First-principles data

orthorhombic silver tetrafluoroaurate (space group Fddd)
functional: DFT-r2SCAN
Fröhlich α (holes): 10.6
averaged LO-phonon energy E_LO: 21 meV

rhombohedral CaZn2TeO6 (space group R3)
functional: DFT-r2SCAN
remark: signs depend on the cell's orientation
bare electronic contribution to r33: 0.13 pm/V
bare electronic contribution to r13: 0.37 pm/V
bare electronic contribution to r51: 0.39 pm/V
bare electronic contribution to r11: -0.27 pm/V
bare electronic contribution to r22: -0.03 pm/V
bare electronic contribution to r41: 0.00 pm/V

orthorhombic barium nitridoborate (space group Immm)
functional: r2SCAN shifted to the HSE06 gap
refractive index extrapolated to infinite wavelength: 2.05
optical dielectric constant: 4.20
refractive index at 589 nm: 2.13
double refraction at long wavelengths: 0.215
birefringence value (Δn) at λ = 589 nm: 0.264
photon energy hν at the 1 per micron onset of direct absorption: 2.96 eV

monoclinic S2As2O9 (space group P21/c)
functional: r2SCAN+D3(BJ)+SOC
calculated direct band gap: 4.933 eV

film of cubic Pb(110) on tetragonal Li2CN2(101)
functional: r2SCAN+rVV10 with HSE06 band edges
remark: this method failed a lab check: a barrier's change between two metals on one substrate
n-type Schottky barrier height: 2.79 eV
p-type Schottky barrier height: 2.13 eV

triclinic CuPbAsO4 (space group P-1), +0.75% biaxial strain in the (001) plane
functional: DFT-r2SCAN
remark: doubtful: a label or description may not fit the structure that was computed
ε_∞ (isotropic average): 4.267

orthorhombic LuSc2In2N5 (space group Imm2)
functional: DFT-PBEsol
calculated electronic band gap: 1.1 eV

F-43m AlAs(110) on P-4m2 HgCdTe2(100) [zincblende (110)]
functional: r2SCAN+rVV10
separation work: 0.54 J/m^2
minimum distance across the interface d_min: 2.47 angstrom
interfacial dipole shift: 0.20 eV

Chevrel-phase NaMo6Se8
functional: DFT-r2SCAN
real permittivity ε′ at 633 nm: 15
Im(ε) at 633 nm: 5.2

LuAg2GaS4 (space group I-4)
functional: SCAN
calculated electronic band gap: 2.0 eV

monoclinic Sb8Te3 (space group C2/m), neutral missing Sb atom (site 2 of 4), 33-atom cell, Sb-rich
functional: rev-vdW-DF2
remark: doubtful: it includes the strain energy of another functional's geometry
energy of formation: 1.3 eV

tetragonal Mg5Ag4Cu (space group P4/mmm), Ni at the Ag position (8-fold site), 1 in 16
functional: SevenNet-0 (machine-learned potential)
substitution energy: 0.1 eV

cubic ZnTe(110) grown on tetragonal BaHBr(001)
functional: r2SCAN+rVV10 with HSE06 band edges
hole barrier from ZnTe into BaHBr: 0.790 eV
electron barrier from BaHBr into ZnTe: -1.26 eV

cubic Ba2FePdO6 (space group Fm-3m)
functional: r2SCAN+U
average Bader charge of Ba: 1.59 e
average Bader charge of Fe: 1.92 e
average Bader charge of Pd: 1.53 e
average Bader charge of O: -1.11 e

KLiYF5 (space group P21/c)
functional: DFT-r2SCAN
1D u_rms(K) at 298 K: 0.119 angstrom
1D u_rms(Li) at 298 K: 0.123 angstrom
1D u_rms(Y) at 298 K: 0.079 angstrom
1D u_rms(F) at 298 K: 0.115 angstrom

IrIn6Ge2 (space group P-62m)
functional: DFT-r2SCAN
Ir-5d N(E_F) per eV per Ir atom: 0.31
In-5s N(E_F) per eV per In atom: 0.10
In-5p N(E_F) per eV per In atom: 0.15
Ge-4s N(E_F) per eV per Ge atom: 0.041
Ge-4p N(E_F) per eV per Ge atom: 0.30

half-Heusler HoNiBi, at 300 K
functional: DFT-r2SCAN
median phonon MFP for thermal transport: 36 nm
median phonon group velocity (heat-carrying modes): 2.0 km/s
median lifetime of heat-carrying phonons: 17 ps

orthorhombic Ho2Al3Ge4 (space group Cmce)
functional: DFT-r2SCAN
real permittivity ε′ at 633 nm: 0.99
Im(ε) at 633 nm: 36

orthorhombic Sr2GeSe2S2 (space group Ama2)
functional: DFT-r2SCAN
r2SCAN E_g w/o SOC: 2.61 eV

Ti6IrGa (space group Pm-3)
functional: DFT-r2SCAN
number of 3d electrons per titanium atom in filled states: 2.9
Ti 3d-band center vs. E_F (occupied states): -1.52 eV
number of 5d electrons per iridium atom in filled states: 7.9
Ir 5d-band center vs. E_F (occupied states): -3.23 eV
number of 4s electrons per gallium atom in filled states: 1.2
Ga 4s-band center vs. E_F (occupied states): -7.14 eV

triclinic Sn4Pb4SeSTe6 (space group P-1)
functional: DFT-PBEsol
ΔH_f: -0.4 eV/atom

tetragonal Ni3B2 (space group P4/mbm), plane: (0 0 1), along: 1 0 0
functional: DFT-r2SCAN
critical shear strain γ_c at peak stress: 12 %

cubic La2Pd2O7 (space group Fd-3m), at 300 K
functional: DFT-r2SCAN
size of cubic forces relative to harmonic forces in per cent for classical thermal motion: 14
4ph percentage of the scattering rate of heat-carrying modes: 13
percentage of lattice thermal conductivity from wave-like tunnelling: 6

hexagonal GdScZn4 (space group P6/mmm)
functional: DFT-r2SCAN
450 nm reflectance: 44 %
550 nm reflectance: 48 %
633 nm reflectance: 57 %
650 nm reflectance: 58 %